We ran r²SCAN+SOC on C11H11N3O6S (space group Cc) and found that its magnitude of the valence-band spin splitting is 0.00 meV and its spin splitting of the conduction band is 0.00 meV. When cubic ordered CsBr₀.₂₅Cl₀.₇₅ (space group No. 221) is calculated with r²SCAN+SOC, the magnitude of the valence-band spin splitting is 0.00 meV, the valence-band linear Rashba/Dresselhaus spin-splitting coefficient is 0.00 eV Å, the spin splitting of the conduction band is 0.00 meV and the conduction band spin splitting parameter α_c is 0.00 eV Å. We ran r²SCAN+SOC on tetragonal Be₂SrN₂ (space group No. 140) and found that its magnitude of the valence-band spin splitting is 0.00 meV, its valence-band linear Rashba/Dresselhaus spin-splitting coefficient is 0.00 eV Å, its spin splitting of the conduction band is 0.00 meV and its conduction band spin splitting parameter α_c is 0.00 eV Å. When tetragonal NH₄InCl₄ (space group No. 88) is calculated with r²SCAN+SOC, the magnitude of the valence-band spin splitting is 0.00 meV, the valence-band linear Rashba/Dresselhaus spin-splitting coefficient is 0.00 eV Å, the spin splitting of the conduction band is 0.00 meV and the conduction band spin splitting parameter α_c is 0.00 eV Å. When CaCeO2Te (space group I4mm) is calculated with r²SCAN+SOC, the magnitude of the valence-band spin splitting is 14 meV, the valence-band linear Rashba/Dresselhaus spin-splitting coefficient is 0.33 eV Å and the spin splitting of the conduction band is 75 meV. When Sr2Pb7O16 (space group R-3) is calculated with r²SCAN+SOC, the magnitude of the valence-band spin splitting is 0.00 meV, the valence-band linear Rashba/Dresselhaus spin-splitting coefficient is 0.00 eV Å, the spin splitting of the conduction band is 0.00 meV and the conduction band spin splitting parameter α_c is 0.00 eV Å. We ran r²SCAN+SOC on tetragonal HgSrBr₄ (space group No. 88) and found that its magnitude of the valence-band spin splitting is 0.00 meV, its valence-band linear Rashba/Dresselhaus spin-splitting coefficient is 0.00 eV Å, its spin splitting of the conduction band is 0.00 meV and its conduction band spin splitting parameter α_c is 0.00 eV Å. We ran r²SCAN+SOC on triclinic Al₂LaB₂₈ (space group No. 1) and found that its magnitude of the valence-band spin splitting is 0.00 meV, its valence-band linear Rashba/Dresselhaus spin-splitting coefficient is 0.09 eV Å and its spin splitting of the conduction band is 7 meV. We ran r²SCAN+SOC on Pd(AsF6)2 (space group P-1) and found that its magnitude of the valence-band spin splitting is 0.00 meV, its valence-band linear Rashba/Dresselhaus spin-splitting coefficient is 0.00 eV Å, its spin splitting of the conduction band is 0.00 meV and its conduction band spin splitting parameter α_c is 0.00 eV Å. We ran r²SCAN+SOC on YIn(AsO4)2 (space group I-4m2) and found that its magnitude of the valence-band spin splitting is 0.00 meV and its spin splitting of the conduction band is 0.00 meV. We ran r²SCAN+SOC on monoclinic PtCeSr₂O₆ (space group No. 14) and found that its magnitude of the valence-band spin splitting is 0.00 meV, its valence-band linear Rashba/Dresselhaus spin-splitting coefficient is 0.00 eV Å, its spin splitting of the conduction band is 0.00 meV and its conduction band spin splitting parameter α_c is 0.00 eV Å. When monoclinic TcSO₆F (space group No. 14) is calculated with r²SCAN+SOC, the magnitude of the valence-band spin splitting is 0.00 meV, the valence-band linear Rashba/Dresselhaus spin-splitting coefficient is 0.00 eV Å, the spin splitting of the conduction band is 0.00 meV and the conduction band spin splitting parameter α_c is 0.00 eV Å. When triclinic C₁₄H₁₆N₂O₆Zn (space group No. 2) is calculated with r²SCAN+SOC, the magnitude of the valence-band spin splitting is 0.00 meV, the valence-band linear Rashba/Dresselhaus spin-splitting coefficient is 0.00 eV Å, the spin splitting of the conduction band is 0.00 meV and the conduction band spin splitting parameter α_c is 0.00 eV Å. When tetragonal PbSrCl₄ (space group No. 141) is calculated with r²SCAN+SOC, the magnitude of the valence-band spin splitting is 0.00 meV, the valence-band linear Rashba/Dresselhaus spin-splitting coefficient is 0.00 eV Å, the spin splitting of the conduction band is 0.00 meV and the conduction band spin splitting parameter α_c is 0.00 eV Å. When cubic NbIrSr₂O₆ (space group No. 225) is calculated with r²SCAN+SOC, the magnitude of the valence-band spin splitting is 0.00 meV, the valence-band linear Rashba/Dresselhaus spin-splitting coefficient is 0.00 eV Å, the spin splitting of the conduction band is 0.00 meV and the conduction band spin splitting parameter α_c is 0.00 eV Å. When Rb2Cu2ThS4 (space group C2/m) is calculated with r²SCAN+SOC, the magnitude of the valence-band spin splitting is 0.00 meV, the valence-band linear Rashba/Dresselhaus spin-splitting coefficient is 0.00 eV Å, the spin splitting of the conduction band is 0.00 meV and the conduction band spin splitting parameter α_c is 0.00 eV Å.